WRu3 (space group Pmm2) by r2SCAN+SOC => density of states within about 0.2 eV of the Fermi level 0.831 states/eV per atom, mean Fermi velocity 4.506 10⁵ m/s, energy relative to the P63/mmc structure 39.90 meV/atom
Hf2IrRhMn2Ga2 (space group #115) by TPSS (remark: doubtful: the run may have ended in a false, metastable or unconverged electronic or spin state) => density of states within about 0.2 eV of the Fermi level 0.795 states/eV per atom, spin polarisation near the Fermi level -20.61 %, largest spin moment on one atom 3.178 μB
Hf3Si2 (space group #127), +1% (001) biaxial strain, out-of-plane dimension fixed by MS-PBEl => density of states within about 0.2 eV of the Fermi level 0.709 states/eV per atom, energy relative to the unstrained cell 3.762 meV/atom, mean in-plane stress, positive in tension 3.470 GPa
MnAu6Ag2 (space group C2/m), -1.2% biaxial strain in the (100) plane by MGGAC => density of states within about 0.2 eV of the Fermi level 0.268 states/eV per atom, spin polarisation near the Fermi level 2.40 %, largest spin moment on one atom 4.284 μB
AuAg3 (space group #25) by HSE12s => density of states within about 0.2 eV of the Fermi level 0.213 states/eV per atom, mean Fermi velocity 13.02 10⁵ m/s
Sc3Sb2Se (space group P-3m1) by WC+SOC => density of states within about 0.2 eV of the Fermi level 0.386 states/eV per atom
TiTaRe3 (space group Fmm2), -3.6% biaxial strain in the (001) plane by GGA-PBEsol => density of states within about 0.2 eV of the Fermi level 0.605 states/eV per atom, energy relative to the unstrained cell 66.00 meV/atom, mean in-plane stress, positive in tension -20.66 GPa
Cd5Sn3 (space group P4/mmm) by HSE06 (remark: doubtful: it relaxed to a cell whose proportions differ from the given one's by over 8%) => density of states within about 0.2 eV of the Fermi level 0.346 states/eV per atom
Ag5Au2 (space group #139), ε_biax = +2% in the (100) plane by r2SCAN+D3(BJ) (remark: doubtful: the k-mesh, or the interpolation on it, may be too coarse) => density of states within about 0.2 eV of the Fermi level 0.236 states/eV per atom
TaTi5C4 (space group #156) by HSE12s => density of states within about 0.2 eV of the Fermi level 0.226 states/eV per atom, spin polarisation near the Fermi level 3.41 %, largest spin moment on one atom 0.374 μB
TaW5Cr (space group #42) by GAM => density of states within about 0.2 eV of the Fermi level 0.474 states/eV per atom
V2CrS4Se2 (space group #156), ε_biax = +2.25% in the (0001) plane by rev-vdW-DF2 => density of states within about 0.2 eV of the Fermi level 0.478 states/eV per atom, spin polarisation near the Fermi level -47.97 %, largest spin moment on one atom 0.713 μB, energy relative to the unstrained cell 10.98 meV/atom, mean in-plane stress, positive in tension 4.288 GPa
2H-tantalum diselenide, [1-100] axis strained by +2.4%, remaining dimensions unchanged by MS-PBEl => density of states within about 0.2 eV of the Fermi level 0.796 states/eV per atom
CaSn4Se6, (100)-cut slab, film thickness ~9 Å, plane indexed on the ordered lattice, Te replacing the outermost Se atoms by r²SCAN => density of states within about 0.2 eV of the Fermi level 0.309 states/eV per atom
Zr2FeZn (space group #123) by PBEsol+SOC => density of states within about 0.2 eV of the Fermi level 0.690 states/eV per atom, largest spin moment on one atom 0.838 μB, largest orbital moment on one atom, in size 0.023 μB
Sn2Si2CGe3 (space group #35) by GGA-PBEsol => density of states within about 0.2 eV of the Fermi level 0.208 states/eV per atom